First-principles data

## NaCl-type tin monophosphide
HSE06 results
unit-cell volume: 169.4 Å³
number of formula units Z: 4

## TaNiB (Pmmn)
r²SCAN results
unit-cell volume (Z = 10): 326.1 Å³

## TmMn2Ge2 (I4/mmm)
SevenNet-0 (machine-learned potential) results
unit-cell volume (10 atoms): 165.7 Å³

## L1₂-ordered Pt3Ag
r²SCAN results
unit-cell volume: 62.44 Å³
number of formula units Z: 1
volume per atom: 15.61 Å³